Calculated properties

Calculations on Ag3Sn in P-6m2 with r²SCAN yield a plasma frequency of 8.57 eV, a rms Fermi velocity of 13.8 ×10⁵ m/s, a resistivity times mean free path of 9.52 ×10⁻¹⁶ Ω m², a lowest plasma frequency of 7.79 eV, a highest plasma frequency of 8.93 eV and a resistivity times mean free path along best axis of 8.70 ×10⁻¹⁶ Ω m².

Calculations on ordered Cd0.5Zn0.5O in No. 115 with HSE06+SOC yield a undoped Seebeck coefficient (a, 900 K) of -613 μV/K and a undoped Seebeck coefficient (c, 900 K) of -584 μV/K.

Calculations on scandium titanium tantalum oxide (ScTiTaO6) in No. 102 with r²SCAN yield a nearest neighbours (Ti–O) of 1.96 Å, a nearest neighbours (Ta–O) of 1.97 Å and a nearest neighbours (Sc–O) of 2.08 Å.

With HSE, we obtain for a (10-10)-oriented surface of intermetallic Ta6Nb in No. 148 (10.6 Å film) (remark: doubtful: it includes the strain energy of another functional's geometry) a surface energy of 2.69 J/m².

Calculations on a (110)-oriented surface of CuZn3O(PO4)2 in No. 12 (terminated by O over O) with r²SCAN yield a surface energy of 0.77 J/m².

With r²SCAN, we obtain for cubic perovskite SrCrO3 in No. 221 a net moment of 0.00 μB per atom.

With r²SCAN, we obtain for intermetallic LaScGa6 in No. 123 a mean Bader basin volume (La) of 21.0 Å³, a mean Bader basin volume (Sc) of 11.8 Å³ and a mean Bader basin volume (Ga) of 20.6 Å³.

With r²SCAN and r²SCAN+rVV10, we obtain for zirconium sulfide (ZrS2) in No. 186 (remark: signs depend on the cell's orientation) an electrons' part of the Pockels coefficient (r33) of 1.59 pm/V, an electrons' part of the Pockels coefficient (r51) of -0.09 pm/V and an electrons' part of the Pockels coefficient (r13) of -0.04 pm/V.